Task: estimate the Stillinger-Weber (force field) result for HgZn3S4 (space group P3m1).
Answer: unit cell volume 168.5 Å³ and number of formula units Z 1

Q: What does LDA give for PtTe2 (platinum ditelluride) (space group P-3m1, #164)?
A: The unit cell volume is 72.57 Å³, the number of atoms in the cell is 3 and the volume per atom is 24.19 Å³.

Task: estimate the HSE result for Pt2Sc3Ti (space group P4/mmm, #123).
Answer: unit cell volume 111.7 Å³ and number of atoms in the cell 6

Q: What does PET-MAD-S 1.6 (machine-learned potential) give for BeHg4S4Te (space group Imm2, #44)?
A: The unit cell volume is 498.2 Å³ and the number of formula units Z is 2.

Task: estimate the r²SCAN result for MgO3Zn2 (space group P3m1, #156).
Answer: unit cell volume (Z = 2) 142.2 Å³ and volume per atom 11.85 Å³

Q: What does GGA-PBEsol give for Al5MoTaTi (space group P4/mmm, #123)?
A: The unit cell volume (8 atoms) is 124.7 Å³.

Q: What does GGA-PBE give for alpha-tin?
A: The unit cell volume is 292.2 Å³, the number of atoms in the cell is 8 and the volume per atom is 36.52 Å³.

Q: What does r²SCAN give for GeS4Sc5 (space group I4/m, #87)?
A: The unit cell volume (Z = 2) is 367.4 Å³ and the volume per atom is 18.37 Å³.

Q: What does r²SCAN+rVV10 give for Y4Sb2PSe (space group P2/m)?
A: The unit cell volume is 209.8 Å³ and the number of formula units Z is 1.

Task: estimate the r²SCAN result for CuSn2 (space group C2/m, #12).
Answer: unit cell volume (12 atoms) 249.2 Å³

Q: What does rev-vdW-DF2 give for Bi2Cu2O2SSe (space group P4mm, #99)?
A: The unit cell volume (Z = 1) is 134.2 Å³.

Task: estimate the MACE-MPA-0 (machine-learned potential) result for ZnSc4Zr (space group P4/mmm).
Answer: unit cell volume 135.3 Å³, number of formula units Z 1 and volume per atom 22.54 Å³

Task: estimate the GGA-PBEsol result for SnSrTe2 (space group P4/mmm, #123).
Answer: unit cell volume (Z = 1) 135.7 Å³

Q: What does GGA-PBEsol give for Ba2Cd2P2O (space group I4/mmm)?
A: The unit cell volume (14 atoms) is 333.3 Å³.

Task: estimate the r²SCAN result for NbW (space group Fd-3m, #227).
Answer: unit cell volume 268.0 Å³ and number of formula units Z 8

Task: estimate the AM05 result for GeSc2Si3 (space group R-3m, #166).
Answer: unit cell volume (hexagonal axes) 289.3 Å³, number of formula units Z 3 and volume per atom 16.07 Å³